Crystal & Space group & Theory & Remark & Net magnetic moment [μB per formula unit] \\
\hline
Li2Nb4O12Zn & P1 & r²SCAN & - & 0.00 \\
CrLi3O6V2 & C2/m & r2SCAN+U & - & 0.00 \\
Ta2Te & P4/nmm & LDA & - & 0.00 \\
Al2C3Fe5 & R-3m & PBEsol & another spin order may be lower & 3.67 \\
LiMnP & P4/nmm & HSE06+D3 & - & 0.00 \\
La2TiCoS6 & Fm-3m & PBEsol & another spin order may be lower & 0.80 \\
BaLa2Zn3 & P4/mmm & r²SCAN & - & 0.00 \\
AuNiO2 & P63/mmc & PBE & - & 0.94 \\
RuCo2AlC & P4/mmm & PBEsol & other calculations of this phase find no net moment & 0.82 \\
HI2Na3 & C2/c & r2SCAN+rVV10 & - & 0.00 \\
InRh3Se2Sn & R-3m & r²SCAN & - & 0.00 \\
O2Rb2Sn & P212121 & r2SCAN+rVV10 & - & 0.00 \\
Co4CuNi3 & P-4m2 & PBE & another spin order may be lower & 8.57 \\
CrHfN3Ti & I4mm & PBE & another spin order may be lower & 2.05 \\
alpha-MnMoO4-type CrVO4 & C2/m & r2SCAN+U & - & 0.00 \\
SiTe2Zr2 & R-3m & r2SCAN+rVV10 & - & 0.00 \\